DFT-PBEsol predicts that Si3Ge2Sn in P3m1, trigonal has a unit cell volume (Z = 1) of 138.3 Å³ and a volume per atom of 23.06 Å³.

PET-MAD-S 1.6 (machine-learned potential) gives Al3Ru4Nb in I41/amd, tetragonal a conventional cell volume of 445.7 Å³, a number of formula units Z of 4 and a volume per atom of 13.93 Å³.

MACE-MPA-0 (machine-learned potential) predicts that rhombohedral lead zirconate in R3c, rhombohedral has a volume of the unit cell (hexagonal axes) of 452.1 Å³ and a number of atoms in the cell of 30.

r²SCAN+SOC predicts that Nb3TiGe2Sn2 in P3m1 has a volume of the conventional unit cell of 157.4 Å³, a number of atoms in the cell of 8 and a volume per atom of 19.67 Å³.

SG4 gives InScYMg in F-43m, cubic a unit cell volume of 380.3 Å³, a number of atoms in the cell of 16 and a volume per atom of 23.77 Å³.

DFT-PBE predicts that cubic aluminum arsenide has a conventional cell volume (Z = 4) of 188.5 Å³ and a volume per atom of 23.56 Å³.

PBE0 predicts that Ga2Al2In3P7 in Imm2 has a unit cell volume of 629.5 Å³ and a number of atoms in the cell of 28.

r²SCAN+U predicts that CuCrTiO4 in P2/m has a unit cell volume (7 atoms) of 87.22 Å³.

r²SCAN+rVV10 gives zirconium nitride iodide (ZrNI) in Ama2, orthorhombic a unit cell volume (24 atoms) of 607.4 Å³ and a volume per atom of 25.31 Å³.

DFT (LDA) gives bismuth selenochloride (BiSeCl) in P21/m, monoclinic a unit cell volume of 167.0 Å³, a number of formula units Z of 2 and a volume per atom of 27.84 Å³.

DFT-PBEsol gives Nb2CP MAX phase a unit cell volume of 106.5 Å³ and a number of formula units Z of 2.

DFT (LDA) predicts that CuMgSrSi2 in I-4m2, tetragonal has a cell volume V (10 atoms) of 186.0 Å³ and a volume per atom of 18.60 Å³.

RPBE predicts that MnP-type nickel monosilicide has a volume of the conventional unit cell of 100.0 Å³, a number of formula units Z of 4 and a volume per atom of 12.51 Å³.

MACE-MPA-0 (machine-learned potential) predicts that Sc3GaO6 in R3, rhombohedral has a volume of the conventional unit cell (hexagonal axes) of 344.6 Å³, a number of formula units Z of 3 and a volume per atom of 11.49 Å³.

DFT-PBE gives Ta2Cr2La3O12 in P1, triclinic a volume of the conventional unit cell of 245.5 Å³ and a number of atoms in the cell of 19.

DFT-PBEsol predicts that LiPd2Cd in Fm-3m has a unit-cell volume of 242.2 Å³ and a number of atoms in the cell of 16.